Simulation summary

AgZn2AlSe2S2 in Fmm2 by PBEsol → bulk elastic modulus 70 GPa
ZnAlCrO4 in P4_122 by r²SCAN+U → bulk elastic modulus 205 GPa
Li6Ni2CuN3 in R-3 by r²SCAN → bulk elastic modulus 82 GPa
SrCuScSe2S in Cmcm by r²SCAN → bulk elastic modulus 63 GPa
Mn6Co5Ga in P3m1 by r²SCAN → bulk elastic modulus 146 GPa
Na2SiO3 in Cmc21 by r²SCAN → bulk elastic modulus 69 GPa
ZnNi2O3(O2) in C2/m by r²SCAN+U → bulk elastic modulus 46 GPa
GdPdSn in Pnma by r²SCAN → bulk elastic modulus 97 GPa
Eu2O2(SO4) (europium oxysulfate) in C2/c by r²SCAN → bulk elastic modulus 119 GPa
Sc2CuGe3 in P-6m2 by HSE06 → bulk elastic modulus 92 GPa
Sr3Pd4Bi2Sb2 in P-3m1 by r²SCAN+rVV10 → bulk elastic modulus 63 GPa
AlNbO4 in I-4m2 by PBEsol → bulk elastic modulus 185 GPa
Zr2B2C in P6_3/mmc by PBEsol → bulk elastic modulus 241 GPa
BeGeP2 in I-42d by r²SCAN+rVV10 → bulk elastic modulus 93 GPa
ordered Hf3Ge0.5Si0.5 in Pm-3 by r²SCAN → bulk elastic modulus 122 GPa
Ba2EuTaO6 in R-3 by r²SCAN → bulk elastic modulus 139 GPa
NbB4 in Immm by HSE06 → bulk elastic modulus 260 GPa
La2Pt3CuSi4 in P-4m2 by r²SCAN → bulk elastic modulus 144 GPa
Y3RhAl3Sn2 in P-62m by r²SCAN → bulk elastic modulus 86 GPa
Fe4Ni in Fmmm by r²SCAN → bulk elastic modulus 181 GPa [measured: Fe0.8Ni0.2 (alloy, ε (hcp), P63/mmc): bulk modulus 171.8 GPa (high-pressure phase, extrapolated to zero pressure, diamond-anvil XRD)]
TiHfCN in Pmm2 by MACE-MPA-0 (machine-learned potential) → bulk elastic modulus 231 GPa
Pt7BiSb2 in I4/mmm by r²SCAN → bulk elastic modulus 173 GPa
Ag3Sn2Ge3P6 in I-43m by r²SCAN → bulk elastic modulus 70 GPa
MoTaNb2W4 in C2/m by PET-OMat-S (machine-learned potential) → bulk elastic modulus 245 GPa